| crystal | space group | case | method | remark | result | experiment |
|---|---|---|---|---|---|---|
| GaAl2PAs2 | P3m1 | - | HSE06@PBE | - | calculated direct gap Eg,dir 1.892 eV | - |
| NaCoPO4 | Pnma | - | r2SCAN+U | - | formation enthalpy -2.2 eV per atom | - |
| NaSi2N3 | Cmc21 | - | HSE | - | calculated Eg (direct) 5.84 eV; D_calc 3.19 g/cm3; decomposition energy ΔEd (compound minus competing phases) -126 meV per atom | - |
| NbMoN | P3m1 | - | PET-OMat-S (machine-learned potential) | - | frequency of the lowest Γ-point optical mode (negative values denote imaginary frequencies) 134.3 cm^-1 | - |
| (11-21) LuMgTl surface | P-62m | - | r²SCAN | - | γ_surf 1.1 J m-2 | - |
| KSmO2 | R-3m | - | r2SCAN+rVV10 | 4f levels left out | calculated band gap Eg 4.2 eV | - |
| TiSiO4 | Cmmm | - | HSE03 | - | calculated direct gap Eg,dir 2.365 eV | - |
| GaBP2 | P3m1 | - | HSE06@PBE | - | calculated band gap Eg 1.0 eV | - |
| wurtzite MgSe | - | - | HSE06@PBE | - | calculated band gap Eg 3.6 eV | MgSe (zinc blende, F-43m): band gap 4.05 eV (300 K) |
| TaH2 | P63mc | - | r²SCAN | - | maximum zone-center phonon frequency without the nonanalytic correction 1571 cm^-1; min. optical phonon freq. 106 cm^-1; hydrogen vibration frequency with the remaining atoms frozen 1262 cm^-1 | - |
| In4Ga2Se5S | - | two-dimensional structure, in-plane strain: -1.5%, biaxial | MACE-MPA-0 (machine-learned potential) | - | E_strain 3.944 meV per atom; average in-plane stress σ2D (+ tensile, − compressive) -1.274 N/m | - |
| ScInAl2N4 | P4mm | - | MS2 | - | formation enthalpy -1.0 eV per atom | - |
| LaRh2Si2 | I4/mmm | - | DFT-LDA | - | calculated band gap Eg 0.0 eV | - |
| delta-GaSe | P63mc | two-dimensional structure, N = 2 layers | PBE+D4 | - | cleavage energy Ecl 0.4 J m-2 | - |
| Ta3VC4 | Cmmm | - | r²SCAN | - | frequency of the lowest Γ-point optical mode (negative values denote imaginary frequencies) -27.14 cm^-1 | - |
| BaCd2ZnSe4 | I-42m | - | r2SCAN+rVV10 | - | D_calc 5.78 g/cm3; decomposition energy ΔEd (compound minus competing phases) 75 meV per atom; cohesive energy of the solid 3.28 eV per atom | - |
| CsMnAs2Te7 | C2 | - | GGA-PBE | - | density of states within about 0.4 eV of the Fermi energy 0.427 states/eV per atom; degree of spin polarisation around EF -5.19 %; highest spin magnetic moment among all atomic sites 2.872 Bohr magnetons | - |
| Ta3MoC2 | P3m1 | - | GGA-PBEsol | without LO-TO splitting | highest-frequency Γ mode without LO–TO splitting 673 cm^-1 | - |
| TiMoS4 | Pm | two-dimensional structure, number of layers: 1 | DFT-LDA | - | cleavage energy Ecl 0.4 J m-2 | - |
| gamma-MoC | P-6m2 | - | r²SCAN | - | density of states within about 0.2 eV of the Fermi energy 0.197 states/eV per atom; average Fermi velocity 5.774 10⁵ m/s | - |
| normal spinel MgAl2O4 | - | - | GGA-PBEsol | - | frequency of the lowest Γ-point optical mode (negative values denote imaginary frequencies) 254.3 cm^-1; Tr(κL)/3 at 300 K 34.07 W/m·K; mean phonon thermal conductivity κph at 300 K, excluding phonon-isotope scattering 34.49 W/m·K | thermal conductivity 0.15 W/(cm K) (spinel, single crystal, 298 K) |
| MgHgZnTe3 | Imm2 | (100) surface, 8.9 Å film | GGA-PBEsol | - | γ_surf 0.3 J m-2 | - |
| Cs2KScBr6 | I4/m | - | r2SCAN+rVV10, harmonic | - | softest optical mode frequency at the Γ point (r2SCAN, negative for an unstable mode) 20 cm^-1; highest zone-centre mode frequency from r²SCAN, neglecting LO–TO splitting 247 cm^-1; minimum r2SCAN phonon frequency at cell-doubling zone-boundary points (negative if imaginary) -12 cm^-1; max. imag. phonon freq. (r2SCAN, listed as negative, 0 if none) -12 cm^-1; highest phonon frequency calculated with r2SCAN 280 cm^-1 | - |
| CuVF8 | C2/m | - | r2SCAN+U | - | maximum atomic magnetic moment μ_max 1.16 Bohr magnetons; saturation magnetisation μ_0M_s 0.00 T; ferromagnetic stabilization energy relative to the lowest competing magnetic order -144 meV per magnetic atom | - |